formula  symmetry  theory  r2SCAN resistivity of a square wire of width 8 nm at 300 K [μΩ cm]
ScZr3C4  Pm-3m  DFT (r2SCAN)  18.4
Ti2CaN3  P-3m1, no. 164  DFT (r2SCAN)  70.2